DFT results

With r²SCAN+rVV10, we obtain for tetragonal Cs3CdBr5 in I4/mcm a m_h* (ab plane) of 3.7 m_e and an effective mass of holes in the c direction of 19 m_e.
With DFT (r2SCAN), we obtain for Nd2W2O9 in P21/c a hole effective mass at 18° from the c axis of 2.2 m_e, a valence-band hole effective mass at an angle of 18° to the reciprocal axis a* of 10 m_e and a hole mass along the b-axis of 26 m_e.
Calculations on CsLiCe2S4 in Cmcm with r²SCAN+rVV10 yield a hole effective mass along the a axis of 30 m_e.
With r²SCAN+rVV10, we obtain for orthorhombic BrCl (bromine monochloride) in Cmcm an effective mass of holes in the c direction of 0.69 m_e, a hole effective mass along the a axis of 4.2 m_e and a hole mass along the b-axis of 8.9 m_e.
With r²SCAN+U, we obtain for monoclinic CaCoF5 in C2/m a hole effective mass perpendicular to the bc plane of 1.9 m_e, an effective mass of holes in the c direction of 10 m_e and a hole mass along the b-axis of 15 m_e.
With DFT (r2SCAN), we obtain for monoclinic BaF3 in P2_1/m a hole mass along the b-axis of 6.7 m_e, a hole effective mass along [10−1] of 7.5 m_e and a hole effective mass m_h* at 21° to the [101] axis of 18 m_e.
With r²SCAN+U, we obtain for trigonal NaMgNiAtO6 in P312 a m_h* (ab plane) of 6.8 m_e and an effective mass of holes in the c direction of 35 m_e.
With r²SCAN+rVV10, we obtain for C2H2O4 in P21/c a hole effective mass along the a axis of 0.70 m_e, a hole mass along the b-axis of 7.4 m_e and a hole effective mass perpendicular to the ab plane of 12 m_e.
With DFT (r2SCAN), we obtain for CaHfO3 in R-3c a m_h* (ab plane) of 1.5 m_e and an effective mass of holes in the c direction of 0.63 m_e.
Calculations on trigonal CsMgSbCl6 in P312 with r²SCAN+rVV10 yield a m_h* (ab plane) of 24 m_e and an effective mass of holes in the c direction of 38 m_e.
Calculations on rhombohedral SrGe(BO3)2 in R-3 with DFT (r2SCAN) yield a m_h* (ab plane) of 3.3 m_e and an effective mass of holes in the c direction of 10 m_e.
With DFT (r2SCAN), we obtain for trigonal CaVAsO6 in P-31c a m_h* (ab plane) of 5.1 m_e and an effective mass of holes in the c direction of 3.2 m_e.
Calculations on Zn4Ta2O9 in P-1 with DFT (r2SCAN) yield a hole mass m_h at 25° off the b-axis of 1.9 m_e, a hole effective mass m_h* at 17° to the [011] axis of 2.5 m_e and a valence-band hole effective mass at an angle of 3° to the reciprocal axis a* of 20 m_e.
Calculations on monoclinic Na2CdUSe4 in P2/m with r²SCAN+rVV10 yield a hole mass along the b-axis of 0.62 m_e and a hole effective mass at 9° from the a axis of 30 m_e.
Calculations on Sr5As2OS in P4/mmm with r²SCAN+rVV10 yield a m_h* (ab plane) of 0.31 m_e and an effective mass of holes in the c direction of 4.6 m_e.
With r²SCAN+rVV10, we obtain for hexagonal Sr(SeH)I in P6_3mc a m_h* (ab plane) of 4.2 m_e and an effective mass of holes in the c direction of 1.2 m_e.
Calculations on orthorhombic Rb5Tl3O in Cmcm with DFT (r2SCAN) yield an effective mass of holes in the c direction of 0.34 m_e, a hole mass along the b-axis of 2.4 m_e and a hole effective mass along the a axis of 7.8 m_e.
Calculations on orthorhombic CsNaNbOF5 in Pbcn with DFT (r2SCAN) yield a hole effective mass along the a axis of 9.8 m_e.
Calculations on Ca2CrTaO6 in P21/m with r²SCAN+U yield a hole mass along the b-axis of 5.4 m_e, a hole effective mass along [10−1] of 14 m_e and a hole effective mass m_h* at 2° to the [101] axis of 27 m_e.
Calculations on monoclinic Sn3S2Br2 in C2/m with r²SCAN+rVV10 yield an effective mass of holes at 30° to the ab-plane normal of 0.19 m_e, a hole mass along the b-axis of 0.82 m_e and a hole effective mass m_h* at 12° to the [10−1] axis of 1.1 m_e.
With DFT (r2SCAN), we obtain for SrSiP2 in C2/c a hole effective mass at 2° from the a axis of 1.9 m_e, a hole mass along the b-axis of 2.4 m_e and an effective mass of holes at 2° to the ab-plane normal of 8.7 m_e.
Calculations on triclinic BiN3S4Cl4 in P-1 with r²SCAN+rVV10 yield a hole effective mass at 22° from the a axis of 4.4 m_e, an effective mass of holes at 16° to the ab-plane normal of 9.6 m_e and a hole effective mass m_h* at 13° to the [1−10] axis of 20 m_e.
With r²SCAN+rVV10, we obtain for FrAuH2 in R-3m a m_h* (ab plane) of 1.1 m_e and an effective mass of holes in the c direction of 3.6 m_e.
With DFT (r2SCAN), we obtain for rhombohedral Ta2Ru3Ge2 in R3m a m_h* (ab plane) of 0.39 m_e and an effective mass of holes in the c direction of 2.0 m_e.